Computed values

## SiGe (space group R3)
DFT-PBEsol results
average DOS within approximately ±0.4 eV of the Fermi level: 0.194 states/eV per atom

## FeMn5 (space group Amm2)
LAK results
remark: doubtful: the average over energy may be far from the value at the Fermi level itself, and can even change the other way
average DOS within approximately ±0.2 eV of the Fermi level: 1.171 states/eV per atom

## IrV2Si2 (space group P4/mbm)
DFT-r2SCAN results
DOS at E_F with SOC: 0.39 per eV per atom
cohesive energy with SOC: 5.61 eV per atom

## IrHgF6 (space group R-3)
r²SCAN shifted to the HSE06 gap results
RI (long-wavelength limit): 1.80
electronic part of the relative permittivity (ε_el): 3.26
589 nm refractive index: 1.95
Δn(λ → ∞): 0.055
birefringence at 589 nm: 0.198
photon energy at which the direct absorption coefficient reaches 1 μm⁻¹: 2.09 eV

## Ir3MnZr4 (space group I4/mmm)
DFT-r2SCAN results
unscreened Drude ħω_p: 3.96 eV
minimum unscreened plasma energy over polarizations: 3.54 eV
energy of the lowest-lying plasmon: 13.92 eV
plasmonic FOM (−Re ε/Im ε) at 633 nm: 0.27
solar absorptivity of the opaque material: 39 %
luminous transmittance T_lum for a 10 nm thin film: 28 %

## C6H6Li2O6 (space group C2/m)
r²SCAN+rVV10 results
phonon cutoff frequency: 3567 1/cm
frequency of the uppermost LO branch as q → 0: 3567 1/cm
mean vibrational frequency: 944 1/cm
Debye temperature θ_D from the average phonon frequency: 1811 K
widest gap in the phonon density of states: 1466 1/cm
vibrational zero-point energy: 175.6 meV per atom

## ZnGa2S4 (space group Imma)
DFT-r2SCAN results
volume: 18.6 Å³/atom

## RhMnV6 (space group Amm2)
DFT-r2SCAN results
manganese site moment: 1.37 μ_B
rhodium site moment: 0.10 μ_B

## AlInTeO6 (space group P-31c)
DFT-r2SCAN results
electron Fröhlich coupling constant: 1.37
e⁻ polaron binding energy: 97 meV
polaron mass for electrons: 0.39 m_e
mean LO phonon frequency ω_LO: 70 meV

## K2NaVBr6 (space group Fm-3m)
r²SCAN+U+rVV10 results
effective mass of electrons: 11.00 m_e

## TaLiNa2S4 (space group P-42m), uniaxially strained by +1% along [100]
DFT-HSE06 results
lowest ω_opt(Γ) (< 0 if imaginary): 49.12 1/cm

## Li4HfPtO6 (space group C2)
QSGW results
calculated band gap: 5.32 eV

## La2Ru2Zn3 (space group C2/m)
DFT-r2SCAN results
reflectivity (450 nm): 52 %
reflectivity (550 nm): 50 %
reflectivity (633 nm): 52 %
reflectivity (650 nm): 52 %

## PbTlBa2 (space group P21/m)
DFT-r2SCAN results
volume: 41.9 Å³/atom

## InRhZr2 (space group P4/mmm)
DFT-r2SCAN results
ε″ (interband, 0.5 eV): 39
ε″ (interband, 0.75 eV): 40
ε″ (interband, 1 eV): 44
ε″ (interband, 1.25 eV): 34
ε″ (interband, 1.5 eV): 26
ε″ (interband, 2 eV): 19

## Sb2SSe2, 2D sheet, bilayer, parallel stacking, Se over S
HSE03 results
calculated lowest direct bandgap: 0.622 eV

## IrAsS (space group Pca21), conduction-band electrons
HSE06+SOC results
thermoelectric power at 600 K and a carrier density of 1e+18 cm⁻³: -525 μV K⁻¹
thermoelectric power at 600 K and a carrier density of 1e+19 cm⁻³: -328 μV K⁻¹
thermoelectric power at 600 K and a carrier density of 1e+20 cm⁻³: -149 μV K⁻¹
thermoelectric power at 600 K and a carrier density of 1e+21 cm⁻³: -58 μV K⁻¹

## MoTe2 on HfNBr
r²SCAN+rVV10 with HSE06 band edges results
remark: this method failed a lab check: barrier for holes
valence-band offset (HfNBr minus MoTe2): -1.97 eV

## C6H8N2O3S (space group P21/c)
r²SCAN+rVV10 results
E_above_hull: 170 meV per atom
E_coh: 4.71 eV per atom
calculated density: 1.71 g/cm3

## Ti2Nb2In (space group C2/m)
DFT-r2SCAN results
shortest Nb–Nb bond length: 2.72 Å
shortest Ti–Nb bond length: 2.86 Å
shortest In–In bond length: 2.89 Å

## MnGa2WO8 (space group Cmmm), at 600 K
r²SCAN+U results
κ_ph: 3.8 W/m·K
phonon thermal conductivity of the isotopically pure crystal: 3.8 W/m·K
lattice thermal conductivity including grain-boundary scattering (100 nm grains): 3.4 W/m·K
phonon thermal diffusivity: 1.0 mm²/s
C_V: 3.70 MJ/(m³ K)
anharmonic linewidth/frequency (heat-capacity-weighted, %): 6.4

## molybdenum diphosphide (space group C2/m)
WC results
average DOS within approximately ±0.2 eV of the Fermi level: 0.231 states/eV per atom

## C11H12O5S (space group P-1)
r²SCAN+rVV10 results
single-crystal elastic constant C44: 9.6 GPa
single-crystal elastic constant C55: 6.5 GPa
single-crystal elastic constant C66: 5.4 GPa
single-crystal elastic constant C14: -0.3 GPa
single-crystal elastic constant C15: -3.5 GPa
single-crystal elastic constant C16: -1.2 GPa

## indium antimonate (space group P21/c), conduction-band electrons
HSE06+SOC results
thermoelectric power at 600 K and a carrier density of 1e+18 cm⁻³: -405 μV K⁻¹
thermoelectric power at 600 K and a carrier density of 1e+19 cm⁻³: -214 μV K⁻¹
thermoelectric power at 600 K and a carrier density of 1e+20 cm⁻³: -70 μV K⁻¹